DFT results

K2BaFeO4 (I-4) by r2SCAN+U → V/N 18.1 Å3/atom
CsIBr6 (C2/m) by HSE06 hybrid DFT (remark: doubtful: it relaxed to a cell whose proportions differ from the given one's by over 8%) → V/N 44.7 Å3/atom